First-principles data

With r2SCAN+rVV10 with HSE06 band edges, we obtain for Si vacancy in Cu2MgSiTe3S (Cm) (in the growth that favours it most) a formation energy (charge -4, Fermi level at VBM) of 7.41 eV.
Calculations on a Cl interstitial defect in cubic diamond (C) (at the defect's most favorable μ limit) with r2SCAN with HSE06 band edges yield a formation energy (charge +1, Fermi level at VBM) of 21.09 eV, a formation energy (charge 0, Fermi level at VBM) of 22.98 eV and a formation energy (charge -1, Fermi level at VBM) of 26.08 eV.
Calculations on In on the Cd site in CdS (P63mc) (Wyckoff 2a (0, 0, 0), at the chemical potential limit that most favors the defect) with r2SCAN+rVV10 with HSE06 band edges yield a formation energy (charge +1, Fermi level at VBM) of -1.65 eV and a formation energy (charge 0, Fermi level at VBM) of 0.51 eV.
With r2SCAN with HSE06 band edges, we obtain for Cl on O's site in Ca4Al6O13 (I-43m) (site 2a at 0 0 0, in the growth that favours it most) a formation energy (charge +1, Fermi level at VBM) of -3.20 eV, a formation energy (charge 0, Fermi level at VBM) of 2.02 eV and a formation energy (charge -1, Fermi level at VBM) of 7.32 eV.